Computed values

According to PBEsol, Pt substituting for Ni in Ni3N (P6322) (1 in 18) has a ΔE_sub of 1.0 eV. According to PET-OMAD-S (machine-learned potential), the point defect C_B (site 2 of 2) in AlNb2TaB8 (P6/mmm) (sublattice concentration 1/32) has a ΔE_sub of 1.7 eV.